## Y6InGa2 in Immm, no. 71
DFT (r2SCAN) results
electrons per atom (filled shells, Y 4d): 1.9
band centre from the Fermi level (filled shells, Y 4d): -1.35 eV
electrons per atom (filled shells, In 5s): 1.2
band centre from the Fermi level (filled shells, In 5s): -5.71 eV
electrons per atom (filled shells, In 5p): 2.6
band centre from the Fermi level (filled shells, In 5p): -1.74 eV

## cesium tellurite (Cs2TeO3) in P321, no. 150
r2SCAN+rVV10 results
electrons per atom (filled shells, O 2p): 5.1
band centre from the valence band top (filled shells, O 2p): -1.52 eV

## delafossite CuNbN2
DFT (r2SCAN) results
electrons per atom (filled shells, Cu 3d): 9.6
band centre from the valence band top (filled shells, Cu 3d): -2.04 eV
electrons per atom (filled shells, Nb 4d): 2.8
band centre from the valence band top (filled shells, Nb 4d): -4.52 eV
electrons per atom (filled shells, N 2p): 4.2
band centre from the valence band top (filled shells, N 2p): -3.96 eV

## C18H22Cl4N6O4Pt in P-1, no. 2
r2SCAN+rVV10 results
electrons per atom (filled shells, Pt 5d): 7.9
band centre from the valence band top (filled shells, Pt 5d): -3.58 eV
electrons per atom (filled shells, C 2p): 2.8
band centre from the valence band top (filled shells, C 2p): -4.69 eV
electrons per atom (filled shells, O 2p): 4.3
band centre from the valence band top (filled shells, O 2p): -3.54 eV

## Hf2ZrPt4Sb4 in I-42m, no. 121
DFT (r2SCAN) results
electrons per atom (filled shells, Hf 5d): 3.0
band centre from the valence band top (filled shells, Hf 5d): -2.82 eV
electrons per atom (filled shells, Zr 4d): 3.0
band centre from the valence band top (filled shells, Zr 4d): -2.47 eV
electrons per atom (filled shells, Pt 5d): 8.9
band centre from the valence band top (filled shells, Pt 5d): -3.91 eV

## iron(II) ultraphosphate (FeP4O11) in P2_1/c, no. 14
r2SCAN+U results
electrons per atom (filled shells, Fe 3d): 6.1
band centre from the valence band top (filled shells, Fe 3d): -3.29 eV
electrons per atom (filled shells, P 3p): 0.9
band centre from the valence band top (filled shells, P 3p): -7.79 eV
electrons per atom (filled shells, O 2p): 4.7
band centre from the valence band top (filled shells, O 2p): -5.58 eV

## Sr8Ag2Ge in Cm
DFT (r2SCAN) results
electrons per atom (filled shells, Ag 4d): 9.9
band centre from the Fermi level (filled shells, Ag 4d): -4.92 eV
electrons per atom (filled shells, Ge 4s): 1.8
band centre from the Fermi level (filled shells, Ge 4s): -7.80 eV
electrons per atom (filled shells, Ge 4p): 4.4
band centre from the Fermi level (filled shells, Ge 4p): -1.45 eV

## RbCoIrCl6 in C2, no. 5
r2SCAN+U+rVV10 results
electrons per atom (filled shells, Rb 4p): 6.0
band centre from the valence band top (filled shells, Rb 4p): -10.05 eV
electrons per atom (filled shells, Co 3d): 7.2
band centre from the valence band top (filled shells, Co 3d): -3.76 eV
electrons per atom (filled shells, Ir 5d): 7.4
band centre from the valence band top (filled shells, Ir 5d): -2.14 eV

## double perovskite Sr2CeIrO6
DFT (r2SCAN) results
electrons per atom (filled shells, O 2p): 4.9
band centre from the Fermi level (filled shells, O 2p): -3.85 eV

## Mg5WIr6 in Immm, no. 71
DFT (r2SCAN) results
electrons per atom (filled shells, W 5d): 4.7
band centre from the Fermi level (filled shells, W 5d): -4.20 eV
electrons per atom (filled shells, Ir 5d): 8.4
band centre from the Fermi level (filled shells, Ir 5d): -2.67 eV

## C17H16Cl3N3O in P-1
r2SCAN+rVV10 results
electrons per atom (filled shells, N 2p): 3.2
band centre from the valence band top (filled shells, N 2p): -4.96 eV
electrons per atom (filled shells, Cl 3p): 5.1
band centre from the valence band top (filled shells, Cl 3p): -3.56 eV

## NiIn2Se4 in P1, no. 1
r2SCAN+rVV10 results
electrons per atom (filled shells, Ni 3d): 8.5
band centre from the valence band top (filled shells, Ni 3d): -2.71 eV
electrons per atom (filled shells, In 5s): 1.0
band centre from the valence band top (filled shells, In 5s): -6.27 eV
electrons per atom (filled shells, In 5p): 1.6
electrons per atom (filled shells, Se 4p): 4.6

## La2Pd8B in Amm2, no. 38
DFT (r2SCAN) results
electrons per atom (filled shells, La 5d): 1.9
band centre from the Fermi level (filled shells, La 5d): -2.88 eV
electrons per atom (filled shells, La 4f): 0.2
band centre from the Fermi level (filled shells, La 4f): -2.30 eV
electrons per atom (filled shells, Pd 4d): 9.3
band centre from the Fermi level (filled shells, Pd 4d): -2.92 eV

## CsPbPuCl6 in C2
r2SCAN+U results
electrons per atom (filled shells, Cs 5p): 6.0
band centre from the valence band top (filled shells, Cs 5p): -7.43 eV
electrons per atom (filled shells, Pb 6s): 2.0
band centre from the valence band top (filled shells, Pb 6s): -6.65 eV
electrons per atom (filled shells, Pb 6p): 1.2
electrons per atom (filled shells, Pu 6d): 1.7

## Ce6PuCoSn2 in Fm-3m
DFT (r2SCAN) results
electrons per atom (filled shells, Pu 5f): 6.0
band centre from the Fermi level (filled shells, Pu 5f): -0.72 eV
electrons per atom (filled shells, Co 3d): 7.8
band centre from the Fermi level (filled shells, Co 3d): -2.11 eV
electrons per atom (filled shells, Sn 5s): 1.4
band centre from the Fermi level (filled shells, Sn 5s): -6.76 eV

## CaAl2 in P6_3/mmc, no. 194
DFT (r2SCAN) results
electrons per atom (filled shells, Al 3p): 2.6
band centre from the Fermi level (filled shells, Al 3p): -2.39 eV

## NiIrAsO6 in P-31c, no. 163
r2SCAN+U results
electrons per atom (filled shells, Ni 3d): 8.2
band centre from the Fermi level (filled shells, Ni 3d): -3.76 eV
electrons per atom (filled shells, Ir 5d): 6.4
band centre from the Fermi level (filled shells, Ir 5d): -4.30 eV
electrons per atom (filled shells, As 4s): 0.7
band centre from the Fermi level (filled shells, As 4s): -10.30 eV

## YTeO3(NO3) in Cmce, no. 64
r2SCAN+rVV10 results
electrons per atom (filled shells, Te 5p): 1.9
band centre from the valence band top (filled shells, Te 5p): -3.76 eV
electrons per atom (filled shells, O 2p): 4.7
band centre from the valence band top (filled shells, O 2p): -2.99 eV

## BaAgAuZn2 in Imm2
DFT (r2SCAN) results
electrons per atom (filled shells, Ba 5p): 6.0
band centre from the Fermi level (filled shells, Ba 5p): -13.75 eV
electrons per atom (filled shells, Ag 4d): 9.9
band centre from the Fermi level (filled shells, Ag 4d): -4.94 eV
electrons per atom (filled shells, Au 5d): 9.8
band centre from the Fermi level (filled shells, Au 5d): -4.62 eV

## Sc2Pt3Al5 in Cmc21
DFT (r2SCAN) results
electrons per atom (filled shells, Sc 3d): 1.8
band centre from the Fermi level (filled shells, Sc 3d): -2.14 eV
electrons per atom (filled shells, Pt 5d): 9.0
band centre from the Fermi level (filled shells, Pt 5d): -4.24 eV
electrons per atom (filled shells, Al 3p): 2.3
band centre from the Fermi level (filled shells, Al 3p): -3.58 eV

## Zr4InAsN2 in P-6m2, no. 187
DFT (r2SCAN) results
electrons per atom (filled shells, As 4s): 1.5
band centre from the Fermi level (filled shells, As 4s): -11.56 eV
electrons per atom (filled shells, As 4p): 3.7
band centre from the Fermi level (filled shells, As 4p): -3.47 eV
electrons per atom (filled shells, N 2p): 4.0
band centre from the Fermi level (filled shells, N 2p): -5.38 eV

## ZrSn in Pnma, no. 62
DFT (r2SCAN) results
electrons per atom (filled shells, Zr 4d): 3.2
band centre from the Fermi level (filled shells, Zr 4d): -2.04 eV
electrons per atom (filled shells, Sn 5s): 1.3
band centre from the Fermi level (filled shells, Sn 5s): -8.29 eV
electrons per atom (filled shells, Sn 5p): 2.9
band centre from the Fermi level (filled shells, Sn 5p): -3.25 eV

## La2RhCu4Ga3 in P-4m2, no. 115
DFT (r2SCAN) results
electrons per atom (filled shells, Cu 3d): 9.7
band centre from the Fermi level (filled shells, Cu 3d): -3.25 eV
electrons per atom (filled shells, Ga 4s): 1.3
band centre from the Fermi level (filled shells, Ga 4s): -6.52 eV
electrons per atom (filled shells, Ga 4p): 2.5
band centre from the Fermi level (filled shells, Ga 4p): -2.53 eV

## Mg3ZnTe4 in P-43m
r2SCAN+rVV10 results
electrons per atom (filled shells, Zn 3d): 10
band centre from the valence band top (filled shells, Zn 3d): -6.31 eV
electrons per atom (filled shells, Te 5s): 1.9
band centre from the valence band top (filled shells, Te 5s): -10.19 eV
electrons per atom (filled shells, Te 5p): 5.3
band centre from the valence band top (filled shells, Te 5p): -1.60 eV